DFT results

cubic Rb₂LiInBr₆ (space group Fm-3m) | HSE06 hybrid DFT | calculated VBM–CBM gap 2.86 eV
tetragonal V₂Re₃B₃ (space group I4cm) | r2SCAN meta-GGA | V/N 10.8 Å³/atom